DFT results

α-As2Te3 (space group C2/m) by HSE06+D3 => conventional cell volume 570.7 Å³, number of atoms in the cell 20
Rh2Se2BrCl (space group Cm) by r2SCAN+rVV10 => conventional cell volume (12 atoms) 259.9 Å³
Cs2PtICl3 (space group Amm2) by r2SCAN+rVV10 => conventional cell volume (Z = 2) 527.2 Å³
HfTiN (space group Cmmm) by MACE-MPA-0 (machine-learned potential) => conventional cell volume 167.5 Å³, number of atoms in the cell 12, volume per atom 13.96 Å³
Ba3WO6 (space group Fm-3m) by DFT (r2SCAN) => conventional cell volume 693.6 Å³, number of formula units Z 4, volume per atom 17.34 Å³
ordered Al0.5Ga0.5As (space group Cm) by GFN1-xTB (tight binding) => conventional cell volume 547.6 Å³, number of atoms in the cell 24, volume per atom 22.82 Å³
Al2AuTa3C (space group Fd-3m) by DFT (r2SCAN) => conventional cell volume (112 atoms) 1658 Å³, volume per atom 14.80 Å³
OsCrO4 (space group P21/c) by r2SCAN+U => conventional cell volume (Z = 2) 125.4 Å³
tetradymite-type Sb2Te2Se (space group R-3m) by DFT (LDA) => conventional cell volume (hexagonal axes, 15 atoms) 435.0 Å³
AlSc2N3 (space group I4/mmm) by revPBE => conventional cell volume (Z = 2) 130.0 Å³
WTaC2 (space group P4/mmm) by rSCAN => conventional cell volume 42.78 Å³, number of atoms in the cell 4
BeNa2GeSe4 (space group I-4) by HSE03 => conventional cell volume 390.4 Å³, number of formula units Z 2
PbRbSbBr2Cl4 (space group C2) by hybrid DFT (HSE06) => conventional cell volume 689.2 Å³, number of atoms in the cell 18, volume per atom 38.29 Å³
Y4PdZn3 (space group P4/mmm) by DFT (r2SCAN) => conventional cell volume (Z = 1) 178.4 Å³, volume per atom 22.30 Å³
Nb4Ga19BePO40 (space group P1) by DFT (r2SCAN) => conventional cell volume (65 atoms) 720.9 Å³, volume per atom 11.09 Å³
CaSr5O6 (space group C2/m) by DFT (r2SCAN) => conventional cell volume (Z = 2) 398.5 Å³
MnO (space group I-4m2) by DFT (PBE) => conventional cell volume 50.90 Å³, number of atoms in the cell 4, volume per atom 12.72 Å³
sodium indate (NaInO2) (space group Fd-3m) by DFT (r2SCAN) => conventional cell volume (Z = 16) 784.6 Å³
PrMn2GeSi (space group I4mm) by hybrid DFT (HSE06) (remark: doubtful) => conventional cell volume (10 atoms) 195.5 Å³
rutile zinc fluoride by SevenNet-0 (machine-learned potential) => conventional cell volume 73.38 Å³, number of atoms in the cell 6
Li2HgSiS2Se2 (space group C2) by PET-OMat-S (machine-learned potential) => conventional cell volume 371.0 Å³, number of atoms in the cell 16
ordered Mg0.5Zn0.5O (space group R-3m) by PBE+D3(BJ) => conventional cell volume (hexagonal axes) 116.9 Å³, number of atoms in the cell 12
Zn3YN3 (space group P63/mmc) by hybrid DFT (HSE06) => conventional cell volume 172.9 Å³, number of atoms in the cell 14, volume per atom 12.35 Å³
Pd3Zr (space group Pm-3m) by SCAN => conventional cell volume (Z = 1) 63.22 Å³